{"formula": "Tl5Br4F", "sg": "I4/mmm", "xc": "r2SCAN+rVV10", "unit cell volume [Å³]": 649.8, "number of formula units Z": 2}
{"formula": "ordered Ba0.5Sr0.5TiO3", "sg": "Cm", "xc": "SevenNet-l3i5 (machine-learned potential)", "cell volume V [Å³]": 258.8, "number of atoms in the cell": 20}
{"formula": "CsAgF4", "sg": "C2/m", "xc": "DFT (r2SCAN)", "cell volume (12 atoms) [Å³]": 267.7}
{"formula": "Nb5Al", "sg": "Cmmm", "xc": "PET-MAD-S 1.6 (machine-learned potential)", "cell volume [Å³]": 212.7, "number of atoms in the cell": 12}
{"formula": "NdEuMn4Ge4", "sg": "P4/mmm", "xc": "DFT (r2SCAN)", "volume of the unit cell [Å³]": 191.0, "number of atoms in the cell": 10}
{"formula": "Sn2GePb5", "sg": "Cmm2", "xc": "DFT (LDA)", "volume of the conventional unit cell [Å³]": 544.8, "number of atoms in the cell": 16}
{"formula": "MnOF2", "sg": "C2/c", "xc": "r2SCAN+U", "cell volume V [Å³]": 178.1, "number of atoms in the cell": 16}
{"formula": "Nb3Mo2Cu", "sg": "Cmmm", "xc": "MACE-MPA-0 (machine-learned potential)", "volume of the unit cell [Å³]": 393.0, "number of formula units Z": 4}
{"formula": "CoNi12Ga3", "sg": "P4/mmm", "xc": "DFT (r2SCAN)", "unit-cell volume [Å³]": 175.4, "number of atoms in the cell": 16}
{"formula": "SrAg2S2", "sg": "P-3m1", "xc": "DFT-PBEsol", "volume of the conventional unit cell [Å³]": 106.4, "number of formula units Z": 1}
{"formula": "AuAlSe2", "sg": "Pccm", "xc": "r2SCAN+rVV10+SOC", "volume of the conventional unit cell [Å³]": 202.3, "number of formula units Z": 2, "volume per atom [Å³]": 25.29}
{"formula": "Sr2USe4", "sg": "Pbam", "xc": "r2SCAN+rVV10", "unit-cell volume (14 atoms) [Å³]": 419.6, "volume per atom [Å³]": 29.97}
{"formula": "AgGaTeS", "sg": "Cc", "xc": "DFT (r2SCAN)", "cell volume V [Å³]": 412.3, "number of atoms in the cell": 16}
{"formula": "Co3Ge2", "sg": "Pnma", "xc": "DFT-PBEsol", "conventional cell volume [Å³]": 240.6, "number of formula units Z": 4}
{"formula": "ST12 germanium", "xc": "GFN1-xTB (tight binding)", "cell volume (12 atoms) [Å³]": 268.6, "volume per atom [Å³]": 22.38}
{"formula": "Nd3Ni2CuGa3", "sg": "P-62m", "xc": "DFT-PBE", "volume of the conventional unit cell (Z = 1) [Å³]": 176.8}